First-principles data

L1₂-ordered AgPt3 was studied in r2SCAN, where its imaginary part of the interband dielectric function at 3 eV equals 9.5 and its imaginary part of the interband dielectric function at 5 eV equals 4.1. Within r2SCAN, AsCZr2 (P6_3/mmc, no. 194) is found to have an imaginary part of the interband dielectric function at 0.5 eV of 14, an imaginary part of the interband dielectric function at 0.75 eV of 7.7, an imaginary part of the interband dielectric function at 1 eV of 9.8, an imaginary part of the interband dielectric function at 1.25 eV of 9.3, an imaginary part of the interband dielectric function at 1.5 eV of 13 and an imaginary part of the interband dielectric function at 2 eV of 14. Within r2SCAN, MoTa3Zr2 (R-3m, no. 166) is found to have an imaginary part of the interband dielectric function at 0.5 eV of 97, an imaginary part of the interband dielectric function at 0.75 eV of 64, an imaginary part of the interband dielectric function at 1 eV of 43, an imaginary part of the interband dielectric function at 1.25 eV of 31, an imaginary part of the interband dielectric function at 1.5 eV of 28 and an imaginary part of the interband dielectric function at 2 eV of 29. Within r2SCAN, Ru2SnU2 (P4/mbm, no. 127) is found to have an imaginary part of the interband dielectric function at 0.5 eV of 82, an imaginary part of the interband dielectric function at 0.75 eV of 59, an imaginary part of the interband dielectric function at 1 eV of 52, an imaginary part of the interband dielectric function at 1.25 eV of 42, an imaginary part of the interband dielectric function at 1.5 eV of 38 and an imaginary part of the interband dielectric function at 2 eV of 32. PrRh4B4 (P42/nmc) was studied in r2SCAN, where its imaginary part of the interband dielectric function at 0.5 eV equals 54, its imaginary part of the interband dielectric function at 0.75 eV equals 38, its imaginary part of the interband dielectric function at 1 eV equals 28, its imaginary part of the interband dielectric function at 1.25 eV equals 31, its imaginary part of the interband dielectric function at 1.5 eV equals 28 and its imaginary part of the interband dielectric function at 2 eV equals 19. EuH5La (I4_1md, no. 109) was studied in r2SCAN, where its imaginary part of the interband dielectric function at 3 eV equals 0.98 and its imaginary part of the interband dielectric function at 5 eV equals 5.9. Within r2SCAN, HfIr2Sn (P6_3/mmc, no. 194) is found to have an imaginary part of the interband dielectric function at 0.5 eV of 28, an imaginary part of the interband dielectric function at 0.75 eV of 40, an imaginary part of the interband dielectric function at 1 eV of 21, an imaginary part of the interband dielectric function at 1.25 eV of 15, an imaginary part of the interband dielectric function at 1.5 eV of 16 and an imaginary part of the interband dielectric function at 2 eV of 17. Within r2SCAN, Mg23PtY6 (Fm-3m, no. 225) is found to have an imaginary part of the interband dielectric function at 3 eV of 7.8 and an imaginary part of the interband dielectric function at 5 eV of 3.0.